gallium phosphide (GaP), cadmium–vacancy defect pair (CdGa–VGa) / HSE06 (remark: Cd_Ga–v_Ga can rearrange into a lower defect; v_Ga can rearrange into a lower defect) / E$_{bind}$ for Fermi level in the middle of the gap (positive if bound) -0.10 eV / E$_{bind}$ for Fermi level at the conduction band minimum (positive if bound) -0.91 eV
m-hafnium oxide, nitrogen–nitrogen defect pair ($\mathrm{N_{i}}$–$\mathrm{N_{i}}$) / PBE0 (remark: the host may rearrange around N_i–N_i(-4); N_i–N_i(-4) may not be converged; N_i(-3) can rearrange into a lower defect; the host may rearrange around N_i(-3); N_i can rearrange into a lower defect) / E$_{bind}$ for $\mathrm{N_{i}}^{-3}$ + $\mathrm{N_{i}}^{-1}$ ⇌ ($\mathrm{N_{i}}$-$\mathrm{N_{i}}$)$^{-4}$ (positive if bound) 1.11 eV